[mBEEF] (001) tetragonal SnGe2 surface (space group I41/amd), hydrogen-terminated film, 18.0 Å thick (remark: doubtful: it includes the strain energy of another functional's geometry): surface energy γ relative to the bulk crystal and gas-phase H2 = 0.393 J/m²